With HSE06+SOC, we obtain for AlGeS (R$\bar{3}$m) a undoped Seebeck coefficient (600 K) of 127 μV/K and a undoped Seebeck coefficient (900 K) of 49 μV/K. Calculations on Gd replacing Cu in α-Cu$_2$BaSe$_2$ (Wyckoff 4c, x = 0.06, y = 0.25, z = 0.89, in the chemical potential limit that most favors the defect) with r²SCAN with HSE06 band edges (remark: further charges may be stable) yield a formation energy with Fermi level in mid gap of 4.44 eV.